First-principles data

Formula; Symmetry; Method; Result
KRa2LaO4; Cmmm; DFT (r2SCAN); "ε_∞ 3.71; lowest optical phonon frequency 40 cm^-1; highest vibrational frequency 433 cm^-1"
C2 Cs2 N7 Na3; Fmm2; DFT (r2SCAN); "ε_∞ 2.86; lowest optical phonon frequency 49 cm^-1; wavenumber of the highest vibrational mode at the Brillouin zone center with TO–LO splitting 2179 cm^-1; Na vibrational wavenumber (in phase with its own images) 159 cm^-1"
P1 Rh1 Se1; P2_13; DFT (r2SCAN); "ε_∞ 17.47; lowest zone-centre optical mode frequency 146 cm^-1; wavenumber of the highest vibrational mode at the Brillouin zone center with TO–LO splitting 408 cm^-1"
As1 Nb1 O5; P4/n; DFT (r2SCAN); "ε_∞ 4.07; lowest zone-centre optical mode frequency 96 cm^-1; wavenumber of the highest vibrational mode at the Brillouin zone center with TO–LO splitting 1018 cm^-1; mean wavenumber of the polar vibrational modes 281 cm^-1"
LiAsF6; R-3; DFT (r2SCAN); "ε_∞ 1.99; lowest optical phonon frequency 106 cm^-1; wavenumber of the highest vibrational mode at the Brillouin zone center with TO–LO splitting 753 cm^-1; Li vibrational wavenumber (in phase with its own images) 324 cm^-1"
Cs2Y2W3O13; P63/mmc; DFT (r2SCAN); "ε_∞ 2.85; lowest zone-centre optical mode frequency -76 cm^-1; wavenumber of the highest vibrational mode at the Brillouin zone center with TO–LO splitting 1001 cm^-1"
double perovskite La2MgGeO6; -; DFT (r2SCAN); "ε_∞ 4.38; lowest zone-centre optical mode frequency 43 cm^-1; wavenumber of the highest vibrational mode at the Brillouin zone center with TO–LO splitting 725 cm^-1; lowest polar phonon frequency 129 cm^-1; zero-frequency birefringence 1.07"
TbBiTe3; R-3m; DFT (r2SCAN); ε_∞ 14.06
LiBeAs; P4/nmm; DFT (r2SCAN); "ε_∞ 8.08; lowest zone-centre optical mode frequency 123 cm^-1; wavenumber of the highest vibrational mode at the Brillouin zone center with TO–LO splitting 571 cm^-1; lowest polar phonon frequency 214 cm^-1; zero-frequency birefringence 0.69"
Bi2 Pb1 S4; R-3m; DFT (PBEsol); "ε_∞ 13.21; lowest zone-centre optical mode frequency 32 cm^-1; wavenumber of the highest vibrational mode at the Brillouin zone center with TO–LO splitting 253 cm^-1"
Ge2TeI2; P-3m1; DFT (r2SCAN); ε_∞ 13.60
B1 Lu1 O3; Cmcm; DFT (r2SCAN); "ε_∞ 3.21; lowest zone-centre optical mode frequency 47 cm^-1; wavenumber of the highest vibrational mode at the Brillouin zone center with TO–LO splitting 1434 cm^-1"
B2 Cs1 Nb1 O6; Pmn2_1; DFT (r2SCAN); "ε_∞ 3.23; lowest zone-centre optical mode frequency 21 cm^-1; wavenumber of the highest vibrational mode at the Brillouin zone center with TO–LO splitting 1523 cm^-1"
C2 Ca1 N2 O2; C2/m; DFT (r2SCAN); ε_∞ 2.63
Be1 F3 Li1; R-3; DFT (r2SCAN); ε_∞ 1.57
Mg1 Na1 O4 P1; I-4; DFT (r2SCAN); ε_∞ 2.23